First-principles data

- nitratine (NaNO3) (R-3c): DFT (PBEsol) unit cell volume (hexagonal axes) 372.2 Å³, number of formula units Z 6
- zinc-blende ZnS (F-43m): r2SCAN meta-GGA unit cell volume 156.6 Å³, number of atoms in the cell 8
- Hf₄NiPd₇Zn₄ (P-43m, cubic): DFT (PBEsol) unit cell volume 247.9 Å³, number of formula units Z 1, volume per atom 15.49 Å³
- lithium azide (LiN₃) (C2/m, monoclinic): r2SCAN meta-GGA unit cell volume 85.52 Å³, number of atoms in the cell 8
- SrCu₂GaF₈ (P-1, triclinic): r²SCAN+U unit cell volume (Z = 1) 159.8 Å³
- MoP2 (Cmc21): SevenNet-0 (machine-learned potential) unit cell volume (12 atoms) 178.7 Å³
- Hf2Ti2CN3 (P4mm): revTPSS unit cell volume 86.21 Å³, number of atoms in the cell 8, volume per atom 10.78 Å³
- Al₃PAsSb (Cm, monoclinic): DFT (PBEsol) unit cell volume 287.5 Å³, number of formula units Z 2